tetragonal Ba4BiOP (#107); r2SCAN+SOC (remark: The undoped crystal's own electrons and holes change the coefficient by 10 μV/K or more up to 10¹⁸ per cm³ at 600 K and up to 10¹⁹ at 900 K, and the second set's often at heavier doping and lower temperature too. Those values hang on the gap, and on giving electrons and holes the same relaxation time. r2SCAN usually makes a gap too narrow. HSE06 gives these bands a gap of 0.69 eV); a-axis Seebeck coefficient α_a (undoped, T = 300 K): -27 μV/K; a-axis Seebeck coefficient α_a (undoped, T = 600 K): -32 μV/K; a-axis Seebeck coefficient α_a (undoped, T = 900 K): -44 μV/K; undoped c-axis Seebeck coefficient at 300 K: -238 μV/K; undoped c-axis Seebeck coefficient at 600 K: -194 μV/K; undoped c-axis Seebeck coefficient at 900 K: -155 μV/K
hexagonal HoInMg (#189); HSE06; a-axis Seebeck coefficient α_a (undoped, T = 300 K): -5 μV/K; a-axis Seebeck coefficient α_a (undoped, T = 600 K): -9 μV/K; a-axis Seebeck coefficient α_a (undoped, T = 900 K): -14 μV/K; undoped c-axis Seebeck coefficient at 300 K: -17 μV/K; undoped c-axis Seebeck coefficient at 600 K: -32 μV/K; undoped c-axis Seebeck coefficient at 900 K: -37 μV/K
tetragonal ordered CuIn0.5Al0.5Te2 (#121); r2SCAN+SOC (remark: The undoped crystal's own electrons and holes change the coefficient by 10 μV/K or more up to 10¹⁸ per cm³ at 600 K and up to 10¹⁹ at 900 K, and the second set's often at heavier doping and lower temperature too. Those values, of which some even have their sign reversed, hang on the gap, and on giving electrons and holes the same relaxation time. r2SCAN usually makes a gap too narrow. HSE06 gives these bands a gap of 1.00 eV); intrinsic S at 300 K: -366 μV/K; intrinsic S at 600 K: -209 μV/K; intrinsic S at 900 K: -147 μV/K
FeP3 (P-1); r2SCAN+SOC (remark: The undoped crystal's own electrons and holes change the coefficient by 10 μV/K or more up to 10¹⁸ per cm³ at 600 K and up to 10¹⁹ at 900 K, and the second set's often at heavier doping and lower temperature too. Those values, of which some even have their sign reversed, hang on the gap, and on giving electrons and holes the same relaxation time. r2SCAN usually makes a gap too narrow); intrinsic S at 600 K: -202 μV/K; intrinsic S at 900 K: -123 μV/K
CaMgGe (P-62m); r2SCAN+SOC (remark: The undoped crystal's own electrons and holes change the coefficient by 10 μV/K or more up to 10¹⁸ per cm³ at 300 K, up to 10¹⁹ at 600 K and up to 10²⁰ at 900 K, and the second set's often at heavier doping and lower temperature too. Those values, of which some even have their sign reversed, hang on the gap, and on giving electrons and holes the same relaxation time. r2SCAN usually makes a gap too narrow. HSE06 gives these bands a gap of 0.24 eV); intrinsic S at 300 K: -52 μV/K; intrinsic S at 600 K: -55 μV/K; intrinsic S at 900 K: -77 μV/K
tetragonal O4PtTi (#109); r2SCAN+SOC (remark: The undoped crystal's own electrons and holes change the coefficient by 10 μV/K or more up to 10¹⁹ per cm³ at 900 K, and the second set's often at heavier doping and lower temperature too. Those values hang on the gap, and on giving electrons and holes the same relaxation time. r2SCAN usually makes a gap too narrow. HSE06 gives these bands a gap of 2.34 eV); intrinsic S at 600 K: -282 μV/K; intrinsic S at 900 K: -231 μV/K
Ag2GeO3 (P212121); r2SCAN+SOC (remark: The undoped crystal's own electrons and holes change the coefficient by 10 μV/K or more up to 10¹⁹ per cm³ at 600 K and up to 10²⁰ at 900 K, and the second set's often at heavier doping and lower temperature too. Those values, of which some even have their sign reversed, hang on the gap, and on giving electrons and holes the same relaxation time. r2SCAN usually makes a gap too narrow. HSE06 gives these bands a gap of 1.29 eV); undoped c-axis Seebeck coefficient at 600 K: -371 μV/K; undoped c-axis Seebeck coefficient at 900 K: -279 μV/K
tetragonal B2CS (#122); r2SCAN+SOC; a-axis Seebeck coefficient α_a (undoped, T = 900 K): -227 μV/K; undoped c-axis Seebeck coefficient at 900 K: 929 μV/K
orthorhombic AlPS2Se2 (#16); r2SCAN+SOC; a-axis Seebeck coefficient α_a (undoped, T = 900 K): 246 μV/K; intrinsic S_bb(900 K): -209 μV/K; undoped c-axis Seebeck coefficient at 900 K: -514 μV/K
monoclinic AuGeP (#5); HSE06+SOC; intrinsic thermopower along the third most conductive direction at 300 K: 473 μV/K; intrinsic thermopower along the third most conductive direction at 600 K: 437 μV/K; intrinsic thermopower along the third most conductive direction at 900 K: 329 μV/K
orthorhombic Ag2S2SeSn (#36); r2SCAN+SOC (remark: The undoped crystal's own electrons and holes change the coefficient by 10 μV/K or more up to 10¹⁹ per cm³ at 600 K and up to 10²⁰ at 900 K, and the second set's often at heavier doping and lower temperature too. Those values, of which some even have their sign reversed, hang on the gap, and on giving electrons and holes the same relaxation time. r2SCAN usually makes a gap too narrow. HSE06 gives these bands a gap of 1.04 eV); undoped c-axis Seebeck coefficient at 300 K: -558 μV/K; undoped c-axis Seebeck coefficient at 600 K: -258 μV/K; undoped c-axis Seebeck coefficient at 900 K: -163 μV/K
monoclinic ordered CuAlSe1.5S0.5 (#5); r2SCAN+SOC; intrinsic thermopower along the most conductive direction at 900 K: -656 μV/K; S (undoped, second-best conducting axis, 900 K): -811 μV/K; intrinsic thermopower along the third most conductive direction at 900 K: -774 μV/K
monoclinic AsSe2 (#5); HSE06+SOC; intrinsic thermopower along the most conductive direction at 900 K: 283 μV/K; S (undoped, second-best conducting axis, 900 K): 617 μV/K; intrinsic thermopower along the third most conductive direction at 900 K: -964 μV/K
orthorhombic PtS5Ta (#63); HSE06+SOC; intrinsic S at 300 K: 1 μV/K; intrinsic S at 600 K: 3 μV/K
orthorhombic Ca2Sb2Zn (#36); HSE06+SOC; undoped c-axis Seebeck coefficient at 300 K: 593 μV/K; undoped c-axis Seebeck coefficient at 600 K: 299 μV/K; undoped c-axis Seebeck coefficient at 900 K: 203 μV/K
YCuZnAs2 (P3m1); r2SCAN+SOC (remark: The undoped crystal's own electrons and holes change the coefficient by 10 μV/K or more up to 10¹⁸ per cm³ at 300 K, up to 10¹⁹ at 600 K and up to 10²⁰ at 900 K, and the second set's often at heavier doping and lower temperature too. Those values hang on the gap, and on giving electrons and holes the same relaxation time. r2SCAN usually makes a gap too narrow. HSE06 gives these bands a gap of 0.37 eV); a-axis Seebeck coefficient α_a (undoped, T = 300 K): 81 μV/K; a-axis Seebeck coefficient α_a (undoped, T = 600 K): 18 μV/K; a-axis Seebeck coefficient α_a (undoped, T = 900 K): -9 μV/K; undoped c-axis Seebeck coefficient at 300 K: -134 μV/K; undoped c-axis Seebeck coefficient at 600 K: -24 μV/K; undoped c-axis Seebeck coefficient at 900 K: 50 μV/K
orthorhombic InScTe3 (#36); HSE06+SOC; intrinsic S at 600 K: -13 μV/K; intrinsic S at 900 K: -20 μV/K
brownmillerite In2O5Sr2; r2SCAN+SOC; a-axis Seebeck coefficient α_a (undoped, T = 900 K): -935 μV/K; intrinsic S_bb(900 K): -279 μV/K; undoped c-axis Seebeck coefficient at 900 K: -31 μV/K